Calculated properties

crystal & symmetry & system & experiment & theory & remark & result \\
\hline
SrPtCuAs$_{2}$ & P4/nmm, tetragonal & - & - & r2SCAN & - & ΔE$_{hull}$ 59 meV/atom; cohesion energy 4.18 eV/atom; DOS at the Fermi level 0.25 per eV per atom; Sommerfeld parameter γ from the bare DOS at E$_{F}$ 3.00 mJ/(mol K²); theoretical density 8.43 g cm⁻³; formation enthalpy with spin-orbit coupling -0.751 eV/atom \\
Co$_{4}$PtAl$_{5}$ & P4/mmm, tetragonal & - & - & PBEsol+DMFT & - & Sommerfeld coefficient 8.70 mJ/(mol K²) \\
Sr$_{2}$CaBi$_{2}$ & P$\bar{3}$m1, trigonal & - & - & r²SCAN+rVV10 & - & constant-volume heat capacity at 50 K 72.0 J/(mol K); constant-volume heat capacity at 100 K 106.0 J/(mol K); constant-volume heat capacity at 200 K 119.5 J/(mol K); constant-volume heat capacity at 298 K 122.5 J/(mol K); constant-volume heat capacity at 600 K 124.0 J/(mol K); constant-volume heat capacity at 1000 K 124.5 J/(mol K) \\
La$_{2}$Mg$_{17}$ & R$\bar{3}$m, rhombohedral & - & - & r2SCAN & - & ΔE$_{hull}$ 0.0 meV/atom; cohesion energy 2.04 eV/atom; DOS at the Fermi level 0.41 per eV per atom; Sommerfeld parameter γ from the bare DOS at E$_{F}$ 18.4 mJ/(mol K²); theoretical density 2.44 g cm⁻³ \\
amorphous Sn57In22Zn11Ga10 oxide & - & - & - & r²SCAN+rVV10 & a learned potential made the glass & S$_{vib}$(300 K) 2.45 k_B per atom; ZPVE 66.3 meV/atom \\
Ag$_{2}$HfGeO$_{5}$ & P2$_{1}$/c, monoclinic & - & - & PET-MAD, harmonic, at constant volume, on a structure that the potential relaxed and DFT didn't & - & harmonic vibrational heat capacity at T = 298 K using a machine-learning force field (MLFF) 181.8 J/(mol K) \\
HfZrV$_{2}$C$_{2}$N$_{2}$ & C2/m, monoclinic & - & - & PBEsol+DMFT & - & Sommerfeld coefficient 25.520 mJ/(mol K²) \\
HfFe$_{4}$As$_{2}$ & P4$_{2}$/mnm, tetragonal & - & - & PBEsol+DMFT at 600 K with a fixed double counting & - & percentage of magnetic-ion-derived states at the poorer edge of the DMFT gap E$_{g}$, reported as 0 if E$_{g}$ is zero or set by a wide band 0.00 %; electronic heat capacity coefficient by DMFT 111.3 mJ/(mol K²) \\
AlB$_{2}$ & P6/mmm, hexagonal & - & heat capacity 43.64 J/(mol K) (AlB2 type), standard entropy 34.73 J/(mol K) (298.15 K) & PET-OMAD-S (machine-learned potential) & - & isotropically averaged linear thermal expansion coefficient (TEC) at 300 K 11.82 ×10⁻⁶ K⁻¹; thermodynamic Grüneisen parameter γ$_{th}$ at 300 K 2.032; heat capacity C$_{p}$ at 300 K 48.90 J/(mol K); standard entropy at 298.15 K 35.31 J/(mol K) \\
Sr2Co(BO3)2 & C2/m & - & - & a learned potential, harmonic, on a structure that the potential relaxed and DFT didn't & - & upper-to-lower edge frequency ratio of the lowest phonon band gap (machine-learning potential, 1 if no gap) 1.4; E$_{ZP}$ (ML potential) 86.9 meV/atom; vibrational entropy at 298 K from a machine-learning potential 201 J/(mol K) \\
Pd$_{3}$SnH & Pm$\bar{3}$m, cubic & element: Pd & - & r²SCAN, harmonic & - & edge wavenumber ratio ν$_{high}$/ν$_{low}$ for the first gap in the r2SCAN lattice vibration spectrum (1 in the absence of a gap) 1.43; ZPVE (r²SCAN) 32.7 meV/atom; S$_{vib}$(298 K, r2SCAN) 180.0 J/(mol K); mean vibration frequency of palladium atoms with the r²SCAN meta-GGA 115 cm^-1; palladium mean force constant ⟨F⟩ calculated with r2SCAN 96 N/m; 1D u$_{rms}$(Pd) at 0 K (r2SCAN) 0.0413 Å \\
Co$_{2}$Ni$_{2}$In$_{2}$BiSb & Pm, monoclinic & - & - & PBEsol+DMFT & - & Sommerfeld coefficient 15.568 mJ/(mol K²) \\
Fe$_{7}$Al$_{3}$H$_{2}$ & Cmmm, orthorhombic & - & - & r2SCAN & - & ΔE$_{hull}$ 43 meV/atom; cohesion energy 4.14 eV/atom; DOS at the Fermi level 0.46 per eV per atom; Sommerfeld parameter γ from the bare DOS at E$_{F}$ 13.1 mJ/(mol K²); theoretical density 6.18 g cm⁻³ \\
Cu$_{2}$AgSn$_{4}$ & R$\bar{3}$m, rhombohedral & - & - & r2SCAN & - & ΔE$_{hull}$ 68 meV/atom; cohesion energy 3.32 eV/atom; DOS at the Fermi level 0.36 per eV per atom; Sommerfeld parameter γ from the bare DOS at E$_{F}$ 5.95 mJ/(mol K²); theoretical density 7.89 g cm⁻³; formation enthalpy with spin-orbit coupling 0.070 eV/atom \\
FeAl$_{6}$Ge$_{2}$ & P$\bar{6}$2m, hexagonal & - & - & PBEsol+DMFT & - & Sommerfeld coefficient 6.588 mJ/(mol K²) \\
Hf$_{3}$IrZn$_{2}$ & P$\bar{3}$m1, trigonal & - & - & r2SCAN & - & ΔE$_{hull}$ 86 meV/atom; cohesion energy 5.32 eV/atom; DOS at the Fermi level 0.59 per eV per atom; Sommerfeld parameter γ from the bare DOS at E$_{F}$ 8.40 mJ/(mol K²); theoretical density 13.52 g cm⁻³; formation enthalpy with spin-orbit coupling -0.472 eV/atom \\
Y$_{3}$In$_{3}$Al & C2/m, monoclinic & - & - & r2SCAN & - & ΔE$_{hull}$ 30 meV/atom; cohesion energy 3.89 eV/atom; DOS at the Fermi level 0.53 per eV per atom; Sommerfeld parameter γ from the bare DOS at E$_{F}$ 8.75 mJ/(mol K²); theoretical density 5.80 g cm⁻³ \\
Ba$_{2}$AlIrO$_{6}$ & Fm$\bar{3}$m, cubic & - & - & r2SCAN & - & ΔE$_{hull}$ 57 meV/atom; cohesion energy 5.57 eV/atom; DOS at the Fermi level 0.32 per eV per atom; Sommerfeld parameter γ from the bare DOS at E$_{F}$ 7.5 mJ/(mol K²); theoretical density 7.94 g cm⁻³; formation enthalpy with spin-orbit coupling -2.407 eV/atom \\
Ca$_{4}$Pd$_{2}$Au$_{5}$ & P2/m, monoclinic & - & - & r2SCAN & - & ΔE$_{hull}$ 38 meV/atom; cohesion energy 3.80 eV/atom; DOS at the Fermi level 0.29 per eV per atom; Sommerfeld parameter γ from the bare DOS at E$_{F}$ 7.5 mJ/(mol K²); theoretical density 9.26 g cm⁻³; formation enthalpy with spin-orbit coupling -0.739 eV/atom \\
CoPt$_{2}$O$_{6}$ & P$\bar{3}$1m, trigonal & - & - & r²SCAN+U & - & constant-volume heat capacity at 50 K 21.6 J/(mol K); constant-volume heat capacity at 100 K 61.2 J/(mol K); constant-volume heat capacity at 200 K 126.0 J/(mol K); constant-volume heat capacity at 298 K 165.6 J/(mol K); constant-volume heat capacity at 600 K 206.1 J/(mol K); constant-volume heat capacity at 1000 K 217.8 J/(mol K) \\
Ti5In2Sn & I4/mmm & - & - & r2SCAN & - & ΔE$_{hull}$ 8 meV/atom; cohesion energy 4.23 eV/atom; DOS at the Fermi level 0.60 per eV per atom; Sommerfeld parameter γ from the bare DOS at E$_{F}$ 11.36 mJ/(mol K²); theoretical density 6.55 g cm⁻³; formation enthalpy with spin-orbit coupling -0.298 eV/atom \\
HfTiCu2Sn4 & P4mm & - & - & r2SCAN & - & ΔE$_{hull}$ 51 meV/atom; cohesion energy 4.14 eV/atom; DOS at the Fermi level 0.56 per eV per atom; Sommerfeld parameter γ from the bare DOS at E$_{F}$ 10.56 mJ/(mol K²); theoretical density 8.96 g cm⁻³; formation enthalpy with spin-orbit coupling -0.153 eV/atom \\
YSnTe$_{3}$ & C2/m, monoclinic & - & - & r²SCAN+rVV10 & - & ΔE$_{hull}$ 71 meV/atom; cohesion energy 3.96 eV/atom; DOS at the Fermi level 0.06 per eV per atom; Sommerfeld parameter γ from the bare DOS at E$_{F}$ 0.70 mJ/(mol K²); theoretical density 5.91 g cm⁻³; formation enthalpy with spin-orbit coupling -0.884 eV/atom \\
La2Cd14Ga3 & R-3m & element: La & - & a learned potential, harmonic, at constant volume, without any electrons' part, on a structure that the potential relaxed and DFT didn't & - & harmonic vibrational heat capacity at T = 298 K using a machine-learning force field (MLFF) 464 J/(mol K) \\